B20 NiSi (space group P213)
functional: PBEsol
volume of the conventional unit cell: 89.71 Å³
number of atoms in the cell: 8
volume per atom: 11.21 Å³

monoclinic Ag₇Ge₂Cl₁₁ (space group No. 12)
functional: r2SCAN
unit cell volume (Z = 2): 939.2 Å³
volume per atom: 23.48 Å³

cubic Sc₃InO (space group No. 221)
functional: r2SCAN+rVV10
unit cell volume (5 atoms): 86.35 Å³

orthorhombic HfRhCu (space group No. 63)
functional: r2SCAN
cell volume V (Z = 4): 189.6 Å³

trigonal Al₂NP (space group No. 156)
functional: HSE06
cell volume: 59.59 Å³
number of formula units Z: 1
volume per atom: 14.90 Å³

LuUO4 (space group I41/amd)
functional: HSE06
conventional cell volume (24 atoms): 294.7 Å³
volume per atom: 12.28 Å³

tetragonal Re₂CoB₂ (space group No. 127)
functional: SevenNet-0 (machine-learned potential)
volume of the unit cell: 101.9 Å³
number of atoms in the cell: 10

CaCoGeO4 (space group Pnma)
functional: r2SCAN+U
unit cell volume: 361.5 Å³
number of atoms in the cell: 28
volume per atom: 12.91 Å³

hexagonal Pt₃Sb (space group No. 194)
functional: r2SCAN
unit cell volume (Z = 2): 134.5 Å³

cubic barium bismuthate (BaBiO₃) (space group No. 221)
functional: PBEsol
unit-cell volume: 82.70 Å³
number of formula units Z: 1

tetragonal CuCd₂GaTe₄ (space group No. 121)
functional: HSE06+D3
cell volume: 475.5 Å³
number of formula units Z: 2
volume per atom: 29.72 Å³

orthorhombic Cs₂TaBr₂Cl₂I₂ (space group No. 69)
functional: r2SCAN
cell volume V (36 atoms): 1355 Å³

Li5Ir4H (space group P63/mmc)
functional: r2SCAN+rVV10
unit cell volume: 239.4 Å³
number of atoms in the cell: 20
volume per atom: 11.97 Å³

trigonal SrYAu₂Cu₂ (space group No. 164)
functional: PBEsol
conventional cell volume: 128.0 Å³
number of atoms in the cell: 6
volume per atom: 21.33 Å³

monoclinic GaAl₅P₄As₂ (space group No. 8)
functional: PET-OMAD-S+D3(BJ) (machine-learned potential)
conventional cell volume: 495.1 Å³
number of atoms in the cell: 24

orthorhombic TaNb₂VN₄ (space group No. 25)
functional: PET-OMAD-S+D3(BJ) (machine-learned potential)
conventional cell volume: 79.21 Å³
number of formula units Z: 1

monoclinic W₂V₂Ge₃Si₅ (space group No. 6)
functional: SevenNet-0 (machine-learned potential)
unit cell volume: 167.2 Å³
number of formula units Z: 1
volume per atom: 13.93 Å³

triclinic MgMnTa₂Se₆ (space group No. 1)
functional: r2SCAN+rVV10
unit cell volume: 1372 Å³
number of formula units Z: 6
volume per atom: 22.87 Å³

monoclinic CoNi₄ (space group No. 12)
functional: MEAM (force field)
unit-cell volume (10 atoms): 109.7 Å³

monoclinic pentacopper silicide (Cu₅Si) (space group No. 12)
functional: r2SCAN
unit cell volume: 139.0 Å³
number of formula units Z: 2

monoclinic SrPb₂B₃P₃O₁₅ (space group No. 5)
functional: PBEsol
volume of the conventional unit cell: 564.5 Å³
number of atoms in the cell: 48
volume per atom: 11.76 Å³

tetragonal EuCo₄Sb₃ (space group No. 123)
functional: PBEsol
cell volume: 141.7 Å³
number of atoms in the cell: 8
volume per atom: 17.71 Å³

Sr2Pd (space group Fm-3m)
functional: r2SCAN
volume of the unit cell: 414.3 Å³
number of atoms in the cell: 12

MgCd3TeSe3 (space group R3m)
functional: PBE0-1/3
cell volume V (hexagonal axes): 709.8 Å³
number of formula units Z: 3

orthorhombic Sr₂Cu₃O₅ (space group No. 65)
functional: PBEsol
volume of the unit cell: 258.8 Å³
number of atoms in the cell: 20

rhombohedral Au₃InSn₃ (space group No. 148)
functional: r2SCAN
unit cell volume (hexagonal axes): 1050 Å³
number of atoms in the cell: 42

Zr2VW2ReO16 (space group Pm)
functional: r2SCAN+rVV10
unit-cell volume: 309.8 Å³
number of formula units Z: 1
volume per atom: 14.08 Å³

hexagonal SnF (space group No. 191)
functional: vdW-DF-cx
unit-cell volume (Z = 2): 94.04 Å³

B2 MgAu
functional: PET-MAD-S 1.6 (machine-learned potential)
cell volume (2 atoms): 35.24 Å³

rhombohedral Co₂Ni₃Cu₂ (space group No. 160)
functional: PET-OMat-S (machine-learned potential)
unit cell volume (hexagonal axes, Z = 3): 232.0 Å³

Cd4SnSiO8 (space group P2/m)
functional: PBE
unit-cell volume: 171.3 Å³
number of formula units Z: 1
volume per atom: 12.23 Å³

monoclinic La₃Ni₄Si₂ (space group No. 12)
functional: r2SCAN+rVV10
unit-cell volume (18 atoms): 348.8 Å³
volume per atom: 19.38 Å³